## WMo4Si3 (space group I4/mcm)
r²SCAN results
formation energy: -0.4 eV/atom

## GaBr2F (space group Pnna)
HSE06 results
calculated minimum vertical gap between the valence and conduction bands: 4.38 eV
calculated fundamental gap including spin–orbit effects: 4.31 eV

## Pd6AuBi (space group P4/mmm)
r²SCAN results
bare intraband plasma frequency ħω_p: 4.18 eV
lowest principal unscreened plasma frequency: 3.90 eV
localized surface plasmon resonance quality factor −ε1/ε2 at 633 nm: 0.38
solar absorptance of an opaque sample: 35 %
visible light transmittance of a 10 nm film: 21 %
energy width ΔE of the hyperbolic window: 0.00 eV

## L12 LaPd3 (space group Pm-3m)
PBE+D3 results
formation energy: -0.8 eV/atom

## Mn2TiWO6 (space group P1, No. 1)
r2SCAN+U results
maximum magnetic moment on an individual atom: 4.15 μ_B
net magnetization: 0.82 T
lowest energy among non-FM spin configurations, referenced to FM: -58 meV per magnetic atom

## Fe3Al (space group Fm-3m, No. 225), Pt_Fe (next to 4 Al and 4 Fe), with 16.7% platinum
LDA results
mean density of states in a window of roughly ±0.4 eV centred on EF: 0.795 states/eV per atom
DOS spin polarization near EF: -27.04 %
net magnetic moment of the simulation cell (spin only): 10.5 μ_B
largest local magnetic moment (spin contribution): 2.488 μ_B

## BiInSe3 (space group Pnma), (100) surface, 9.8 Å film
GAM results
remark: doubtful: it includes the strain energy of another functional's geometry
specific surface energy: 0.1 J m-2

## Mn2MoO6 (space group Pbcn, No. 60)
r²SCAN results
density: 5.37 g cm⁻³
formation energy with respect to competing phases: 55 meV per atom
atomisation energy per atom: 5.29 eV/atom
total DOS at the Fermi energy: 0.18 per eV per atom

## monoclinic ZrO2 (space group P21/c), Cl on O's site
PBE0 results
remark: the host may rearrange around Cl_O(+3)
ε(3+/+) − Ev: 0.93 eV

## SrSbAs (space group P21/m, No. 11), (001)-oriented surface, half a layer of Sr termination above As
r2SCAN+rVV10 results
workfunction: 2.4 eV

## Y4AgS2 (space group Cmcm, No. 63)
r²SCAN results
C44: 30.4 GPa
C55: 42.5 GPa
C66: 61.2 GPa

## KH2SI (space group Pmma)
r2SCAN+rVV10 results
effective mass of electrons: 0.44 mₑ